{"formula": "In0.5Ga0.5P0.875Sb0.125/Zn0.125Cd0.875S0.25Se0.75 on Zn0.25Mg0.75Se(110)", "xc": "HSE06 + spin-orbit coupling", "remark": "this method failed a lab check: barrier for electrons", "electron barrier from the first layer into the second [eV]": -0.204}
{"formula": "Sr2InReO6 (strontium indium rhenium oxide)", "sg": "P21/c, #14", "xc": "DFT (r2SCAN)", "vibrational free energy (50 K) [meV/atom]": 54, "vibrational free energy (100 K) [meV/atom]": 52, "vibrational free energy (200 K) [meV/atom]": 40, "vibrational free energy (298 K) [meV/atom]": 20, "vibrational free energy (600 K) [meV/atom]": -82, "vibrational free energy (1000 K) [meV/atom]": -273}
{"formula": "Cr-Co-Ga compound Cr6CoGa3", "sg": "P4/mmm, #123", "case": "double counting: fixed, bands: pbesol, kelvin: 600", "xc": "PBEsol+DMFT at 600 K with a fixed double counting", "magnetic ions' share of the states at the poorer edge of the gap by DMFT, taken as 0 if there is no gap or a wide band sets it [%]": 0.00}
{"formula": "Y6C3Te2", "sg": "R-3m", "xc": "DFT (r2SCAN)", "shear modulus [GPa]": 46, "Young's modulus [GPa]": 116}
{"formula": "HO2SrV", "sg": "P4/mmm, #123", "xc": "DFT (r2SCAN)", "nearest neighbours (V–H) [Å]": 1.83, "nearest neighbours (V–O) [Å]": 1.96, "nearest neighbours (Sr–O) [Å]": 2.69}
{"formula": "SrB6 (strontium boride)", "sg": "Pm-3m, #221", "xc": "BLYP", "formation energy [eV/atom]": -0.51, "observed": "formation enthalpy -50.4 kcal/mol (298 K)"}
{"formula": "Sc-Ni-Al compound Sc6NiAl2", "sg": "P-62m, #189", "xc": "DFT (r2SCAN)", "resistivity times mean free path along worst axis [×10⁻¹⁶ Ω m²]": 49.2, "spin polarisation of current [%]": 11}
{"formula": "LiPbNpBr6 (lithium lead neptunium bromide)", "sg": "P-31c, #163", "xc": "r2SCAN+U", "energy above hull [meV/atom]": 36, "density [g/cm³]": 5.20}